Simulation summary

Task: estimate the r2SCAN result for tetragonal LaHf₂Ir₂ in I4/mmm, No. 139.
Answer: electrons per atom (filled shells, La 5d) 2.1, band centre from the Fermi level (filled shells, La 5d) -2.25 eV, electrons per atom (filled shells, La 4f) 0.2, band centre from the Fermi level (filled shells, La 4f) -1.96 eV, electrons per atom (filled shells, Hf 5d) 3.0 and band centre from the Fermi level (filled shells, Hf 5d) -2.46 eV

Q: What does r2SCAN give for tetragonal Ba₂ScHO₃ in I4mm, No. 107?
A: The electrons per atom (filled shells, H 1s) is 1.6 and the band centre from the valence band top (filled shells, H 1s) is -1.08 eV.

Task: estimate the r²SCAN+U result for monoclinic Tl₅Ce₂Br₁₂ in C2/m, No. 12.
Answer: electrons per atom (filled shells, Br 4p) 5.3 and band centre from the valence band top (filled shells, Br 4p) -2.27 eV

Task: estimate the r2SCAN result for rhombohedral Li₂PaUO₆ in R-3, No. 148.
Answer: electrons per atom (filled shells, Pa 6d) 1.6, band centre from the valence band top (filled shells, Pa 6d) -4.70 eV, electrons per atom (filled shells, Pa 5f) 1.5, band centre from the valence band top (filled shells, Pa 5f) -3.42 eV, electrons per atom (filled shells, U 6d) 1.6 and band centre from the valence band top (filled shells, U 6d) -4.73 eV

Task: estimate the r2SCAN result for tetragonal LaCeS₂F₂ in P4mm, No. 99.
Answer: electrons per atom (filled shells, La 5d) 1.2, band centre from the valence band top (filled shells, La 5d) -4.15 eV, electrons per atom (filled shells, La 4f) 0.2, band centre from the valence band top (filled shells, La 4f) -3.43 eV, electrons per atom (filled shells, Ce 5d) 1.2 and band centre from the valence band top (filled shells, Ce 5d) -4.10 eV

Task: estimate the r2SCAN result for tetragonal YAuIn₂ in I4/mmm, No. 139.
Answer: electrons per atom (filled shells, Y 4d) 2.3, band centre from the Fermi level (filled shells, Y 4d) -2.54 eV, electrons per atom (filled shells, Au 5d) 9.6, band centre from the Fermi level (filled shells, Au 5d) -4.96 eV, electrons per atom (filled shells, In 5s) 1.2 and band centre from the Fermi level (filled shells, In 5s) -5.55 eV

Task: estimate the r2SCAN result for rhombohedral LiSnS₂ in R-3m, No. 166.
Answer: electrons per atom (filled shells, Sn 5s) 1.6, band centre from the Fermi level (filled shells, Sn 5s) -6.51 eV, electrons per atom (filled shells, Sn 5p) 1.8, electrons per atom (filled shells, S 3p) 4.8 and band centre from the Fermi level (filled shells, S 3p) -3.53 eV

Task: estimate the r2SCAN result for tetragonal Sr₂RhZn₃Ga₄ in P-4m2, No. 115.
Answer: electrons per atom (filled shells, Rh 4d) 8.5, band centre from the Fermi level (filled shells, Rh 4d) -2.29 eV, electrons per atom (filled shells, Zn 3d) 9.9, band centre from the Fermi level (filled shells, Zn 3d) -7.58 eV, electrons per atom (filled shells, Ga 4s) 1.5 and band centre from the Fermi level (filled shells, Ga 4s) -6.37 eV